Computed values

r2SCAN shifted to the HSE06 gap predicts that Ba₃CaTiWO₉ (space group P6₃mc) has a threshold energy for direct absorption of 1 per micrometer of 4.64 eV, a theoretical E_onset − E_g of 0.22 eV, a threshold energy for direct absorption of 10 per micrometer of 5.05 eV, an optical absorption coefficient for vertical transitions at a wavelength of 589 nm of 0.00 per μm and a photovoltaic efficiency limit of a 0.5 μm film from direct optical transitions of 0.0 %.
r2SCAN+rVV10 predicts that In₂Ga₂P₃As (space group Pm) (+0.75% biaxial strain parallel to (001)) has a V/N of 23.6 Å³/atom.